Calculated properties

At the r2SCAN level, orthorhombic AlNi (space group Pmmn, No. 59) shows an ω_p of 5.45 eV, a square root of the mean-square Fermi velocity of 5.46 ×10⁵ m/s, a product of resistivity and mean free path of 9.44 ×10⁻¹⁶ Ω m², a minimum plasma frequency of 5.19 eV, a maximum plasma frequency of 5.88 eV and a best-axis ρλ of 8.45 ×10⁻¹⁶ Ω m².

At the r2SCAN level, Mg4Co2In5 (space group P2/m) shows an ω_p of 3.75 eV, a square root of the mean-square Fermi velocity of 5.02 ×10⁵ m/s, a product of resistivity and mean free path of 19.4 ×10⁻¹⁶ Ω m², a minimum plasma frequency of 2.82 eV, a maximum plasma frequency of 4.45 eV and a best-axis ρλ of 14.4 ×10⁻¹⁶ Ω m².

At the r2SCAN level, orthorhombic Au5Pd6Te (space group Immm, No. 71) shows an ω_p of 4.15 eV, a square root of the mean-square Fermi velocity of 5.91 ×10⁵ m/s, a product of resistivity and mean free path of 17.8 ×10⁻¹⁶ Ω m², a minimum plasma frequency of 3.86 eV, a maximum plasma frequency of 4.51 eV and a best-axis ρλ of 16.4 ×10⁻¹⁶ Ω m².

According to r²SCAN+rVV10, tetragonal AgGeMg2Te4 (space group I-42m, No. 121) has an ω_p of 1.67 eV, a square root of the mean-square Fermi velocity of 2.59 ×10⁵ m/s, a product of resistivity and mean free path of 48.1 ×10⁻¹⁶ Ω m², a minimum plasma frequency of 1.18 eV, a maximum plasma frequency of 1.86 eV and a best-axis ρλ of 40.0 ×10⁻¹⁶ Ω m².

At the r2SCAN level, tetragonal Au2Si2Sr (space group P4/nmm, No. 129) shows an ω_p of 5.31 eV, a square root of the mean-square Fermi velocity of 7.88 ×10⁵ m/s, a product of resistivity and mean free path of 14.3 ×10⁻¹⁶ Ω m², a minimum plasma frequency of 4.32 eV, a maximum plasma frequency of 5.75 eV and a best-axis ρλ of 12.4 ×10⁻¹⁶ Ω m².

At the r2SCAN level, orthorhombic Ag2La3Sn (space group Cmmm, No. 65) shows an ω_p of 3.29 eV, a square root of the mean-square Fermi velocity of 3.81 ×10⁵ m/s, a product of resistivity and mean free path of 19.1 ×10⁻¹⁶ Ω m², a minimum plasma frequency of 3.02 eV, a maximum plasma frequency of 3.72 eV and a best-axis ρλ of 15.4 ×10⁻¹⁶ Ω m².

At the r2SCAN level, tetragonal In2La5Sb (space group I4/mcm, No. 140) shows an ω_p of 1.78 eV, a square root of the mean-square Fermi velocity of 2.06 ×10⁵ m/s, a product of resistivity and mean free path of 34.8 ×10⁻¹⁶ Ω m², a minimum plasma frequency of 1.53 eV, a maximum plasma frequency of 2.20 eV and a best-axis ρλ of 24.6 ×10⁻¹⁶ Ω m².

According to r2SCAN, hexagonal Ba2NiSi3 (space group P-62m, No. 189) has an ω_p of 2.69 eV, a square root of the mean-square Fermi velocity of 3.96 ×10⁵ m/s, a product of resistivity and mean free path of 30.1 ×10⁻¹⁶ Ω m², a minimum plasma frequency of 1.35 eV, a maximum plasma frequency of 4.25 eV and a best-axis ρλ of 13.4 ×10⁻¹⁶ Ω m².

At the r2SCAN level, Ti5Os4Be (space group P4/mmm) shows an ω_p of 2.66 eV, a square root of the mean-square Fermi velocity of 5.07 ×10⁵ m/s, a product of resistivity and mean free path of 38.1 ×10⁻¹⁶ Ω m², a minimum plasma frequency of 2.20 eV, a maximum plasma frequency of 2.87 eV and a best-axis ρλ of 34.9 ×10⁻¹⁶ Ω m².

At the r2SCAN level, monoclinic As2Mn (space group C2/m, No. 12) shows an ω_p of 3.06 eV, a square root of the mean-square Fermi velocity of 4.26 ×10⁵ m/s, a product of resistivity and mean free path of 24.3 ×10⁻¹⁶ Ω m², a minimum plasma frequency of 1.71 eV, a maximum plasma frequency of 3.61 eV and a best-axis ρλ of 15.9 ×10⁻¹⁶ Ω m².

At the r2SCAN level, monoclinic Ge2Ru (space group C2/m, No. 12) shows an ω_p of 1.18 eV, a square root of the mean-square Fermi velocity of 2.30 ×10⁵ m/s, a product of resistivity and mean free path of 90.4 ×10⁻¹⁶ Ω m², a minimum plasma frequency of 0.84 eV, a maximum plasma frequency of 1.61 eV and a best-axis ρλ of 57.4 ×10⁻¹⁶ Ω m².

According to r2SCAN, tetragonal GaPd9Zr2 (space group P4/mmm, No. 123) has an ω_p of 2.96 eV, a square root of the mean-square Fermi velocity of 5.20 ×10⁵ m/s, a product of resistivity and mean free path of 31.2 ×10⁻¹⁶ Ω m², a minimum plasma frequency of 2.72 eV, a maximum plasma frequency of 3.07 eV and a best-axis ρλ of 28.4 ×10⁻¹⁶ Ω m².

At the r2SCAN level, tetragonal Ga3Mn4V (space group P4/mmm, No. 123) shows an ω_p of 4.20 eV, a square root of the mean-square Fermi velocity of 5.58 ×10⁵ m/s, a product of resistivity and mean free path of 18.3 ×10⁻¹⁶ Ω m², a minimum plasma frequency of 2.43 eV, a maximum plasma frequency of 4.84 eV and a best-axis ρλ of 14.3 ×10⁻¹⁶ Ω m².

At the r2SCAN level, hexagonal Ag2Sr (space group P6/mmm, No. 191) shows an ω_p of 5.18 eV, a square root of the mean-square Fermi velocity of 8.92 ×10⁵ m/s, a product of resistivity and mean free path of 16.7 ×10⁻¹⁶ Ω m², a minimum plasma frequency of 4.22 eV, a maximum plasma frequency of 5.61 eV and a best-axis ρλ of 14.6 ×10⁻¹⁶ Ω m².

At the r2SCAN level, tetragonal AuLa2Pt3Sn4 (space group P-4m2, No. 115) shows an ω_p of 4.68 eV, a square root of the mean-square Fermi velocity of 6.96 ×10⁵ m/s, a product of resistivity and mean free path of 16.0 ×10⁻¹⁶ Ω m², a minimum plasma frequency of 3.86 eV, a maximum plasma frequency of 5.04 eV and a best-axis ρλ of 13.9 ×10⁻¹⁶ Ω m².

According to r²SCAN+rVV10, tetragonal Br4EuLi (space group I41/a, No. 88) has an ω_p of 0.64 eV, a square root of the mean-square Fermi velocity of 0.89 ×10⁵ m/s, a product of resistivity and mean free path of 121 ×10⁻¹⁶ Ω m², a minimum plasma frequency of 0.47 eV, a maximum plasma frequency of 0.89 eV and a best-axis ρλ of 72.4 ×10⁻¹⁶ Ω m².

According to r2SCAN, Ni3Cu2Al2 (space group C2/m) has an ω_p of 5.37 eV, a square root of the mean-square Fermi velocity of 5.17 ×10⁵ m/s, a product of resistivity and mean free path of 9.20 ×10⁻¹⁶ Ω m², a minimum plasma frequency of 4.57 eV, a maximum plasma frequency of 6.00 eV and a best-axis ρλ of 7.47 ×10⁻¹⁶ Ω m².

At the r²SCAN+rVV10 level, monoclinic AuS2Te3Y6 (space group C2/m, No. 12) shows an ω_p of 2.35 eV, a square root of the mean-square Fermi velocity of 3.73 ×10⁵ m/s, a product of resistivity and mean free path of 35.1 ×10⁻¹⁶ Ω m², a minimum plasma frequency of 2.33 eV, a maximum plasma frequency of 2.36 eV and a best-axis ρλ of 34.7 ×10⁻¹⁶ Ω m².

At the r2SCAN level, tetragonal CaIrPdSn2 (space group P4/nmm, No. 129) shows an ω_p of 4.33 eV, a square root of the mean-square Fermi velocity of 5.59 ×10⁵ m/s, a product of resistivity and mean free path of 15.6 ×10⁻¹⁶ Ω m², a minimum plasma frequency of 3.11 eV, a maximum plasma frequency of 4.82 eV and a best-axis ρλ of 12.6 ×10⁻¹⁶ Ω m².

According to r2SCAN, tetragonal Ag4Sc (space group I4/m, No. 87) has an ω_p of 4.34 eV, a square root of the mean-square Fermi velocity of 5.90 ×10⁵ m/s, a product of resistivity and mean free path of 16.5 ×10⁻¹⁶ Ω m², a minimum plasma frequency of 4.33 eV, a maximum plasma frequency of 4.36 eV and a best-axis ρλ of 15.7 ×10⁻¹⁶ Ω m².

According to r2SCAN, orthorhombic LaRuSn (space group Pnma, No. 62) has an ω_p of 2.58 eV, a square root of the mean-square Fermi velocity of 3.11 ×10⁵ m/s, a product of resistivity and mean free path of 24.6 ×10⁻¹⁶ Ω m², a minimum plasma frequency of 2.16 eV, a maximum plasma frequency of 3.10 eV and a best-axis ρλ of 17.6 ×10⁻¹⁶ Ω m².

At the r2SCAN level, hexagonal CoGa3Sc3Sn2 (space group P-62m, No. 189) shows an ω_p of 3.00 eV, a square root of the mean-square Fermi velocity of 4.40 ×10⁵ m/s, a product of resistivity and mean free path of 25.5 ×10⁻¹⁶ Ω m², a minimum plasma frequency of 2.86 eV, a maximum plasma frequency of 3.08 eV and a best-axis ρλ of 25.4 ×10⁻¹⁶ Ω m².

According to r2SCAN, monoclinic As2Ba2NRu2 (space group C2/m, No. 12) has an ω_p of 2.38 eV, a square root of the mean-square Fermi velocity of 3.22 ×10⁵ m/s, a product of resistivity and mean free path of 30.5 ×10⁻¹⁶ Ω m², a minimum plasma frequency of 1.38 eV, a maximum plasma frequency of 2.80 eV and a best-axis ρλ of 23.3 ×10⁻¹⁶ Ω m².

At the r2SCAN level, tetragonal NiPtZnZr (space group I-4m2, No. 119) shows an ω_p of 2.77 eV, a square root of the mean-square Fermi velocity of 3.57 ×10⁵ m/s, a product of resistivity and mean free path of 25.3 ×10⁻¹⁶ Ω m², a minimum plasma frequency of 2.65 eV, a maximum plasma frequency of 3.00 eV and a best-axis ρλ of 22.0 ×10⁻¹⁶ Ω m².

According to r2SCAN, tetragonal InRh4Sn3Sr2 (space group P-4m2, No. 115) has an ω_p of 3.76 eV, a square root of the mean-square Fermi velocity of 4.96 ×10⁵ m/s, a product of resistivity and mean free path of 18.3 ×10⁻¹⁶ Ω m², a minimum plasma frequency of 3.14 eV, a maximum plasma frequency of 4.03 eV and a best-axis ρλ of 15.3 ×10⁻¹⁶ Ω m².

According to r2SCAN, hexagonal HfPSbTi (space group P63mc, No. 186) has an ω_p of 2.28 eV, a square root of the mean-square Fermi velocity of 3.82 ×10⁵ m/s, a product of resistivity and mean free path of 38.9 ×10⁻¹⁶ Ω m², a minimum plasma frequency of 2.04 eV, a maximum plasma frequency of 2.39 eV and a best-axis ρλ of 34.6 ×10⁻¹⁶ Ω m².

According to r2SCAN, cubic Rh7Zn (space group Fm-3m, No. 225) has an ω_p of 7.35 eV, a square root of the mean-square Fermi velocity of 5.61 ×10⁵ m/s and a product of resistivity and mean free path of 5.44 ×10⁻¹⁶ Ω m².

According to r2SCAN, CoRh3 (space group P-6m2) has an ω_p of 5.79 eV, a square root of the mean-square Fermi velocity of 3.84 ×10⁵ m/s, a product of resistivity and mean free path of 6.59 ×10⁻¹⁶ Ω m², a minimum plasma frequency of 3.36 eV, a maximum plasma frequency of 6.68 eV and a best-axis ρλ of 5.13 ×10⁻¹⁶ Ω m².

According to r2SCAN, monoclinic Mg11RhY (space group C2/m, No. 12) has an ω_p of 4.13 eV, a square root of the mean-square Fermi velocity of 5.04 ×10⁵ m/s, a product of resistivity and mean free path of 15.9 ×10⁻¹⁶ Ω m², a minimum plasma frequency of 4.01 eV, a maximum plasma frequency of 4.21 eV and a best-axis ρλ of 15.4 ×10⁻¹⁶ Ω m².

At the r2SCAN level, rhombohedral AgAl2Au4Zn (space group R-3m, No. 166) shows an ω_p of 8.49 eV, a square root of the mean-square Fermi velocity of 14.3 ×10⁵ m/s, a product of resistivity and mean free path of 9.91 ×10⁻¹⁶ Ω m², a minimum plasma frequency of 8.28 eV, a maximum plasma frequency of 8.60 eV and a best-axis ρλ of 9.66 ×10⁻¹⁶ Ω m².

At the r2SCAN level, HfZr5Zn4 (space group P4/mmm) shows an ω_p of 2.75 eV, a square root of the mean-square Fermi velocity of 3.15 ×10⁵ m/s, a product of resistivity and mean free path of 22.3 ×10⁻¹⁶ Ω m², a minimum plasma frequency of 1.16 eV, a maximum plasma frequency of 3.27 eV and a best-axis ρλ of 16.2 ×10⁻¹⁶ Ω m².

At the r2SCAN level, tetragonal Au2Cu2Sn (space group P4/mbm, No. 127) shows an ω_p of 6.59 eV, a square root of the mean-square Fermi velocity of 9.79 ×10⁵ m/s, a product of resistivity and mean free path of 11.7 ×10⁻¹⁶ Ω m², a minimum plasma frequency of 6.42 eV, a maximum plasma frequency of 6.67 eV and a best-axis ρλ of 11.5 ×10⁻¹⁶ Ω m².